CaLa2VO6 (R-3) by r²SCAN+U shifted to the HSE06 gap -> refractive index at 589 nm (E ⊥ c) 2.19, c-axis refractive index at 589 nm 2.17
orthorhombic PtBa3 (Cmmm) by r²SCAN+rVV10 (remark: elastically unstable) -> density 5.03 g/cm^3
monoclinic FeY2Si2 (C2/m) by DFT (r2SCAN) -> d ln M/d ln V 1.01, bulk modulus −V(∂P/∂V) 92.2 GPa
orthorhombic Al2Mg4Y (Cmmm) by DFT (r2SCAN) -> principal component of the electric field gradient at the yttrium site 3.60 ×10²¹ V/m², asymmetry parameter η of the Y EFG tensor 0.04, principal component of the electric field gradient at the aluminum site -0.26 ×10²¹ V/m², asymmetry parameter η of the Al EFG tensor 0.37, magnitude of C_Q(Al) 0.917 MHz, maximum aluminum nuclear quadrupole resonance (NQR) frequency 0.268 MHz
trigonal TiTlCsI6 (P312) by r²SCAN+rVV10 -> volume 47.9 Å3/atom
tetragonal CuUSb2 (P4/nmm) by hybrid DFT (HSE06) -> volume 22.8 Å3/atom
orthorhombic Al6Pd (Cmcm) by DFT (r2SCAN) -> density 3.96 g/cm^3
FePd3Cu (Cmcm) by hybrid DFT (HSE06) -> volume 14.0 Å3/atom
triclinic V6MgO15 (P1) by r²SCAN+U -> magnetic polarization J 0.040 T, spin polarisation P(E_F) 2 %
monoclinic Ag2Ca4Sr (P21/m) by hybrid DFT (HSE06) (remark: doubtful: it includes the strain energy of another functional's geometry) -> enthalpy of formation -0.14 eV/atom
monoclinic Cd3Rb2Cl8 (C2/m) by r²SCAN+rVV10 -> b-axis hole mass m_h,b 7.8 mₑ, c-axis hole effective mass 12 mₑ
tetragonal ZnCu2Pt (I-4m2) by DFT (r2SCAN) -> intensity reflection coefficient at 450 nm 57 %, intensity reflection coefficient at 550 nm 64 %, intensity reflection coefficient at 633 nm 66 %, intensity reflection coefficient at 650 nm 67 %
MoPtAl2 (P4/mmm) by DFT (r2SCAN) -> electronic DOS in a window of about ±0.2 eV centered on the Fermi energy 0.681 states/eV per atom, mean Fermi velocity ⟨v_F⟩ 3.193 10⁵ m/s
LaMg3As3 (P63/mmc), holes by HSE06 + spin-orbit coupling -> 600 K Seebeck coefficient when doped to 1e+18 carriers per cubic centimeter 613 μV K⁻¹, 600 K Seebeck coefficient when doped to 1e+19 carriers per cubic centimeter 415 μV K⁻¹, 600 K Seebeck coefficient when doped to 1e+20 carriers per cubic centimeter 220 μV K⁻¹, 600 K Seebeck coefficient when doped to 1e+21 carriers per cubic centimeter 84 μV K⁻¹
cubic HfCa6O8 (Fm-3m), oxygen vacancy (VO), on the 24e position, fractional coordinates 0.22, 0, 0 by r²SCAN with HSE06 band edges (remark: further charges may be stable) -> (2+/1+) defect level above the top of the valence band 2.75 eV, (2+/1+) defect level below the bottom of the conduction band 3.10 eV, (1+/0) defect level above the top of the valence band 4.22 eV, (1+/0) defect level below the bottom of the conduction band 1.62 eV
1L-PtS2/1L-PtSeTe by r²SCAN+rVV10 with HSE06 band edges (remark: this method failed a lab check: barrier for holes) -> valence band offset E_v(bottom layer) − E_v(top layer) 1.871 eV